Ge2PtS2Te2, point defect V(Ge)× in a sheet, simulation box of 35 atoms
functional: PBEsol
remark: doubtful
electron affinity: 4.88 eV

Al2BeN4Si in I-4, tetragonal
functional: HSE06
calculated least direct gap: 4.68 eV
density: 3.28 g/cm³
energy above competing phases: 41 meV/atom

Al4Ca3Si2 in P-62m, hexagonal
functional: r2SCAN
field gradient Vzz (Ca): 1.60 ×10²¹ V/m²
field gradient's asymmetry (Ca): 0.08
quadrupole coupling size (Ca): 1.58 MHz
highest NQR line (Ca): 0.338 MHz
field gradient Vzz (Si): -4.32 ×10²¹ V/m²
field gradient's asymmetry (Si): 0.00

Au2PtSc3 in P4/mmm, tetragonal
functional: r2SCAN
wavelength (dip in reflectance): 470 nm
reflectance (dip in reflectance): 21 %

(01-12) Mg3SSe2 surface in P-3m1, trigonal
functional: r2SCAN
surface energy: 0.41 J/m2

NaCuHfSe3 in Pnma
functional: r2SCAN
mean Bader basin volume (Na): 9.9 Å³
mean Bader basin volume (Cu): 13.4 Å³
mean Bader basin volume (Hf): 13.2 Å³
mean Bader basin volume (Se): 32.3 Å³

β-Ge3N4 in P6_3/m, hexagonal
functional: HSE06
lattice thermal conductivity along a at 300 K by the Boltzmann equation in HSE06: 43.00 W/(m K)
lattice thermal conductivity along b at 300 K by the Boltzmann equation in HSE06: 43.00 W/(m K)
lattice thermal conductivity along c at 300 K by the Boltzmann equation in HSE06: 112.06 W/(m K)
free path beyond which half of the heat is carried at 300 K by the Boltzmann equation in HSE06: 101.2 nm
mean lattice thermal conductivity with one isotope of each element at 300 K by the Boltzmann equation in HSE06: 77.01 W/(m K)
share of the heat-carrying phonons' scattering that is by four-phonon collisions at 300 K by the Boltzmann equation in HSE06: 5.4 %

TaAg3Al2 in P63/mmc
functional: EAM (force field)
remark: doubtful: it relaxed to a cell whose proportions differ from the given one's by over 8%
shear modulus (Hill average): 21.80 GPa
Young's modulus (Hill average): 60.53 GPa
elastic constant C11: 137.9 GPa
elastic constant C12: 83.80 GPa
elastic constant C13: 49.32 GPa
elastic constant C33: 174.0 GPa

Ba2AgF8 in Immm, (112) surface, ending in F over Ba
functional: r2SCAN
outer atoms move out from slab middle (F): 0.23 Å

Ba3NiO4 in R-3c, -1.2% uniaxial strain along [11-20]
functional: PBEsol
largest spin moment on one atom: 1.228 μB
energy relative to the unstrained cell: 0.921 meV/atom
uniaxial stress, positive in tension: -1.401 GPa

HLiMnO5S in P2_1/c, monoclinic
functional: r²SCAN+U
field gradient Vzz (S): 1.00 ×10²¹ V/m²
field gradient's asymmetry (S): 0.83
quadrupole coupling size (S): 1.67 MHz
highest NQR line (S): 0.925 MHz

Ac2InK3S6 in C2/m, monoclinic
functional: r²SCAN+SOC
valence spin splitting: 0.00 meV
valence spin splitting coefficient α: 0.00 eV Å
conduction spin splitting: 0.00 meV
conduction spin splitting coefficient α: 0.00 eV Å